Calculated properties

At the r²SCAN level, Ga7BN8 (space group Cm) shows a total magnetic moment of 0.00 μB per formula unit. According to r²SCAN+rVV10, Y2SeS2 (space group Pnma) has a total magnetic moment of 0.00 μB per formula unit. At the r²SCAN level, SnV4Se8 (space group C2/m) shows a total magnetic moment of 0.00 μB per formula unit. At the r²SCAN level, ZrFeSb (space group P63mc) shows a total magnetic moment of 0.00 μB per formula unit. According to r²SCAN, NaCr2O3 (space group R-3m) has a total magnetic moment of 0.00 μB per formula unit. At the r²SCAN level, TiNbRe2 (space group Fm-3m) shows a total magnetic moment of 0.00 μB per formula unit. At the LDA level, Ba2LaRuO6 (space group R-3) (remark: other calculations of this phase find no net moment) shows a total magnetic moment of 2.91 μB per formula unit. At the r²SCAN+rVV10 level, ZrWTe4 (space group P-1) shows a total magnetic moment of 0.00 μB per formula unit. According to r²SCAN, Ti3NiPd2O (space group Fd-3m) has a total magnetic moment of 0.00 μB per formula unit. According to HSEsol, BaTe3 (space group P-421m) has a total magnetic moment of 0.00 μB per formula unit. According to r²SCAN+rVV10, Ba3H3O (space group P-31m) has a total magnetic moment of 1.00 μB per formula unit. According to PBEsol, MnBi (space group P63/mmc) has a total magnetic moment of 3.40 μB per formula unit. According to r²SCAN, Ba3MgPu2O9 (space group P-3m1) has a total magnetic moment of 0.00 μB per formula unit. At the PBEsol level, La2ReO6 (space group P21/c) (remark: the magnetic order is undecided) shows a total magnetic moment of 1.00 μB per formula unit. At the r²SCAN+D4 level, Pt3VC32S16F48 (space group P-1) (remark: the magnetic order is undecided) shows a total magnetic moment of 1.0 μB per formula unit. According to r²SCAN+U, SrCo2(AsO4)2 (space group I41cd) has a total magnetic moment of 0.00 μB per formula unit. According to PBEsol+U, Ba2NiF6 (space group P-3m1) (remark: other calculations of this phase find no net moment) has a total magnetic moment of 2.00 μB per formula unit. According to r²SCAN, CdPd2F6 (space group Pmn21) has a total magnetic moment of 0.00 μB per formula unit. According to r²SCAN, SrZnSn5 (space group Pbam) has a total magnetic moment of 0.00 μB per formula unit. According to LDA, Y2VCu3 (space group R-3m) (remark: another spin order may be lower) has a total magnetic moment of 2.93 μB per formula unit. According to r²SCANh, RhSbAs (space group P21/c) has a total magnetic moment of 0.00 μB per formula unit. At the r²SCAN level, Nb6InSi (space group Pm-3) shows a total magnetic moment of 0.00 μB per formula unit. At the TPSS level, MnBi2Te4 (space group R-3m) (remark: other calculations of this phase find no net moment) shows a total magnetic moment of 5.00 μB per formula unit. According to r²SCAN, PbCuScS3 (space group C2/m) has a total magnetic moment of 0.00 μB per formula unit.